Calculations on CaPdPtGa2 (space group I-4m2) with SCAN (remark: doubtful: it includes the strain energy of another functional's geometry) yield an E$_{form}$ of -0.89 eV atom⁻¹. Calculations on hole carriers in Hg$_{2}$CdTeSe$_{2}$ (space group Cmc2$_{1}$) with r2SCAN+SOC (remark: The undoped crystal's own electrons and holes change the coefficient by 10 μV/K or more up to 10¹⁹ per cm³ at 300 K, up to 10²⁰ at 600 K and up to 10²⁰ at 900 K, and the second set's often at heavier doping and lower temperature too. Those values, of which some even have their sign reversed, hang on the gap, and on giving electrons and holes the same relaxation time. r2SCAN usually makes a gap too narrow. HSE06 gives these bands a gap of 0.29 eV) yield a S at carrier concentration 1e+18 cm⁻³ and T = 600 K of -76 μV K⁻¹, a S at carrier concentration 1e+19 cm⁻³ and T = 600 K of 29 μV K⁻¹, a S at carrier concentration 1e+20 cm⁻³ and T = 600 K of 185 μV K⁻¹ and a S at carrier concentration 1e+21 cm⁻³ and T = 600 K of 74 μV K⁻¹. With r2SCAN and r2SCAN+rVV10, we obtain for MgCdTe$_{2}$ (space group R3m) a highest infrared-active longitudinal optical mode frequency of 279 cm⁻¹. Calculations on Pd$_{5}$GaP (space group P4/mmm) with DFT-r2SCAN (remark: has imaginary modes) yield a largest imaginary phonon frequency of -20 cm⁻¹ and a max. phonon frequency of 343 cm⁻¹. With r2SCAN+SOC, we obtain for LiCuNb$_{2}$O$_{6}$ (space group R3) a valence-band spin splitting Δ$_{v}$ of 23 meV, a valence-band linear Rashba/Dresselhaus spin-splitting coefficient of 0.12 eV Å and a spin splitting of the conduction band of 40 meV. With DFT-r2SCAN, we obtain for IrGe2 (space group Pnnm) an electron-phonon coupling strength λ of 0.590 and a 300 K electron mean free path of 4.857 nm. With DFT-r2SCAN, we obtain for BaHfS3 (space group Pnma) a r2SCAN band gap without spin-orbit coupling of 1.57 eV. With DFT-PBEsol, we obtain for RbAlSe$_{2}$O$_{8}$ (space group P$\bar{3}$m1) an E$_{form}$ of -1.39 eV atom⁻¹. Calculations on GdNi$_{2}$Ga (space group Pmma) with DFT-r2SCAN yield a volume per atom of 16.3 A^3/atom. Calculations on CrRh (space group Cmmm) with DFT-r2SCAN yield a reflectivity at 450 nm of 58 %, a reflectivity at 550 nm of 60 %, a reflectivity at 633 nm of 59 % and a reflectivity at 650 nm of 59 %. Calculations on CaLaCuSi$_{3}$ (space group Fmmm) with DFT-r2SCAN yield a mean Ca Bader volume of 14.2 Å^3, a mean La Bader volume of 22.5 Å^3, a mean Cu Bader volume of 19.3 Å^3 and a mean Si Bader volume of 23.0 Å^3. Calculations on KNa$_{2}$PtO$_{2}$ (space group Pnnm) with DFT-HSE06 yield a largest sphere-integrated Pt moment magnitude of 0.44 μB and a largest sphere-integrated O moment magnitude of 0.20 μB. Calculations on HgMg$_{3}$S$_{2}$Te$_{2}$ (space group P3m1) with DFT-PBEsol yield a calculated E$_{gap}$ of 0.50 eV. Calculations on Y$_{5}$GeTe$_{4}$ (space group I4/m) with r2SCAN+rVV10 yield a bulk modulus of 66 GPa. Calculations on Ni$_{2}$PtCu$_{5}$ (space group I4/mmm) with DFT-r2SCAN yield a mean interband ε″ (800–2500 nm) of 46. Calculations on HgCo(SeCN)4 (space group I-4) with DFT-HSE06 yield a calculated E$_{gap}$ of 3.14 eV. Calculations on Fe$_{2}$CoPd$_{5}$ (space group Pbam) with DFT-r2SCAN yield an orbital-resolved DOS at E$_{F}$ for Fe 3d (eV⁻¹ per Fe atom) of 0.50, an orbital-resolved DOS at E$_{F}$ for Co 3d (eV⁻¹ per Co atom) of 0.57 and an orbital-resolved DOS at E$_{F}$ for Pd 4d (eV⁻¹ per Pd atom) of 0.26. With r2SCAN+rVV10, we obtain for Sb$_{2}$OSe$_{2}$ (space group C2/m) a net magnetization of 0.00 Bohr magnetons per atom. Calculations on nitrogen substituting for antimony in half-Heusler ScPtSb (under the most favorable growth conditions for the defect) with r2SCAN with HSE06 band edges (remark: further charges may be stable) yield a formation energy (E$_{F}$ = E$_{g}$/2) of 4.79 eV. Calculations on Rb$_{2}$CO$_{3}$ (space group P2$_{1}$/c) with DFT-r2SCAN yield a band gap pressure coefficient of 337 meV/GPa, a calculated volumetric deformation potential of the energy gap of -6.31 eV, a calculated direct-gap volume deformation potential a$_{V}$ of -6.40 eV and a K of 18.7 GPa. With DFT-PBEsol, we obtain for Ce$_{3}$NpO$_{8}$ (space group R$\bar{3}$m) (remark: the magnetic order is undecided) a net magnetization of 0.25 Bohr magnetons per atom. With DFT-HSE06, we obtain for Rb2CuCl3 (space group I4/mmm) a calculated minimum vertical band gap of 3.779 eV and a direction-averaged hole mass m$_{h}$ (harmonic mean) of 2.345 m0. Calculations on NaLi$_{3}$Se$_{2}$ (space group P$\bar{4}$m2) (lattice fixed to that of NaLi$_{3}$S$_{2}$) with HSE06+BSE yield a n$_{BSE}$(589 nm) of 2.365. With DFT-r2SCAN, we obtain for Mn$_{2}$Rh$_{2}$H (space group Cmce) a net magnetization of 1.84 Bohr magnetons per atom.